r2SCAN gives Sc6C2Bi3 (#139) a unit-cell volume of 479.9 Å³ and a number of formula units Z of 2. LDA gives BaWO3 (barium tungsten oxide) (#221) a unit cell volume (Z = 1) of 63.95 Å³ and a volume per atom of 12.79 Å³. HSE06 gives ZrSi2O6 (#15) a volume of the unit cell (Z = 8) of 960.5 Å³. r2SCAN gives Na8LiSr(CN2)5(N3) (#123) a cell volume V (Z = 1) of 385.3 Å³.